Computed values

compound & symmetry & functional & remark & result \\
\hline
Ca$_{3}$USc$_{2}$P$_{6}$ & C2/m & r²SCAN & - & hole effective mass at 6 degrees from the direction perpendicular to the bc plane 1.4 m_0; b-axis hole effective mass 1.8 m_0; hole effective mass at 6° from the c axis 1.9 m_0 \\
Cs$_{2}$O$_{8}$IBr & I$\bar{4}$m2 & HSE06 & doubtful: two programs disagree under PBEsol & computed band-gap energy 4.83 eV \\
In$_{2}$GeS$_{2}$ & P$\bar{3}$m1 & optB86b-vdW & - & magnetic moment per atom 0.00 μB per atom \\
UCr$_{6}$P$_{4}$ & Pmmn & r²SCAN & - & magnitude of the U spin magnetic moment with spin-orbit coupling 1.95 μ_B \\
LaCu$_{2}$Ag$_{3}$ & P6/mmm & r²SCAN & - & ΔH$_{f}$ -0.10 eV per atom \\
Hf$_{8}$C$_{3}$N$_{4}$ & C2/m & r²SCAN & - & elastic tensor component C$_{46}$ 0.7 GPa \\
Ag$_{6}$Ga$_{3}$Al$_{2}$ & R$\bar{3}$m & r²SCAN & - & K$_{0}$ 93 GPa \\
Li5NiF8 & Cmmm & r2SCAN+U & - & m*$_{h}$,∥c 24 m_0; m$_{h}$* along a 24 m_0; b-axis hole effective mass 28 m_0 \\